Calculated properties

hybrid DFT (HSE06) run on Sn3MgSr (space group I-4m2) finished: unit cell volume = 299.1 Å³, number of formula units Z = 2, volume per atom = 29.91 Å³